Within r²SCAN+U, SrMo2O4 (P2/c) is found to have a volume of the unit cell of 201.5 Å³ and a number of atoms in the cell of 14.

Y16Ni15AlO55F (R3m) was studied in r²SCAN+U, where its cell volume V (hexagonal axes) equals 2838 Å³, its number of atoms in the cell equals 264 and its volume per atom equals 10.75 Å³.

Within vdW-DF, AuCuMg2Si2 (F222, #22) is found to have a conventional cell volume of 432.2 Å³ and a number of formula units Z of 4.

Within HSE06, rutile-type CoF2 is found to have a unit-cell volume of 70.80 Å³ and a number of formula units Z of 2.

rock salt CaS was studied in rSCAN, where its volume of the conventional unit cell equals 184.6 Å³, its number of atoms in the cell equals 8 and its volume per atom equals 23.08 Å³.

Within r2SCAN, Ta7NbAu4 (I4mm, #107) is found to have a unit cell volume of 424.6 Å³ and a number of formula units Z of 2.

Within PBE+D3(BJ), Pt4TeSSe6 (Pm) is found to have a unit cell volume (12 atoms) of 240.4 Å³.

Within PBEsol, CoAl2 (P-3m1, #164) is found to have a unit cell volume of 40.13 Å³ and a number of formula units Z of 1.

In4Al3P5As2 (R3m, #160) was studied in CHGNet 0.3.0 (machine-learned potential), where its unit cell volume (hexagonal axes, Z = 3) equals 1023 Å³ and its volume per atom equals 24.36 Å³.

Ge3Si (P-4m2, #115) was studied in r²SCAN-L, where its volume of the unit cell equals 88.23 Å³ and its number of formula units Z equals 1.

Within r²SCAN+rVV10, Be2CON2 (P63mc) is found to have a unit-cell volume of 77.64 Å³ and a number of formula units Z of 2.

PbTi2SnO6 (P4/mmm) was studied in r2SCAN, where its unit cell volume equals 121.0 Å³ and its number of formula units Z equals 1.

Within r2SCAN, SrIrIn3 (Imma, #74) is found to have a cell volume of 546.8 Å³ and a number of formula units Z of 4.

Within r²SCAN+rVV10, TaICl3 (Immm, #71) is found to have a unit cell volume of 559.0 Å³ and a number of atoms in the cell of 20.

Within mBEEF, RbBeSb (P63/mmc, #194) is found to have a conventional cell volume of 180.3 Å³, a number of atoms in the cell of 6 and a volume per atom of 30.06 Å³.

Ta3Nb2Se4 (Cm, #8) was studied in PBEsol, where its unit cell volume (18 atoms) equals 327.0 Å³.

trirutile FeTa2O6 was studied in PBE+U, where its cell volume (Z = 2) equals 215.8 Å³.

TaNbC2 (P-6m2, #187) was studied in PBE, where its unit cell volume (4 atoms) equals 52.79 Å³ and its volume per atom equals 13.20 Å³.

InGa3O6 (R32, #155) was studied in GFN1-xTB (tight binding), where its volume of the unit cell (hexagonal axes) equals 660.6 Å³ and its number of formula units Z equals 6.

ZnAl2O4 spinel (Fd-3m, #227) was studied in HSE06, where its unit cell volume (Z = 8) equals 527.5 Å³.

Within PBEsol, Mg2CdZn2Te5 (R3m, #160) is found to have a cell volume V (hexagonal axes) of 938.2 Å³ and a number of formula units Z of 3.

ZnO (F-43m) was studied in PBEsol, where its volume of the conventional unit cell equals 94.77 Å³ and its number of atoms in the cell equals 8.

ScCo6Si4 (P-6m2, #187) was studied in r2SCAN, where its cell volume (11 atoms) equals 128.9 Å³.

Within r²SCAN+rVV10, MoRuAl (P-6m2) is found to have a conventional cell volume (3 atoms) of 43.48 Å³.

Al5P3AsSb (R3m, #160) was studied in PBEsol (remark: doubtful: it relaxed to a cell whose proportions differ from the given one's by over 8%), where its volume of the conventional unit cell (hexagonal axes) equals 676.2 Å³ and its number of formula units Z equals 3.

BaSrMg (F-43m, #216) was studied in AM05, where its unit cell volume equals 606.4 Å³ and its number of formula units Z equals 4.

Within PBEsol, Fr8Pd4SbAs3 (Imm2, #44) is found to have a unit cell volume of 1205 Å³ and a number of formula units Z of 2.

IrPTe (P21/c) was studied in PBEsol, where its volume of the unit cell equals 227.9 Å³, its number of atoms in the cell equals 12 and its volume per atom equals 18.99 Å³.

Ca2H2BrI (P4mm, #99) was studied in HSE06, where its volume of the unit cell (Z = 1) equals 141.0 Å³.

Within vdW-DF3-opt2, CuGaSeTe (I212121, #24) is found to have a conventional cell volume of 395.6 Å³ and a number of formula units Z of 4.

CaZnAsCl (R-3m, #166) was studied in rVV10, where its volume of the unit cell (hexagonal axes, Z = 6) equals 567.8 Å³ and its volume per atom equals 23.66 Å³.

Within PET-OMAD-S+D3(BJ) (machine-learned potential), wurtzite BP (P63mc, #186) is found to have a cell volume V of 45.23 Å³ and a number of atoms in the cell of 4.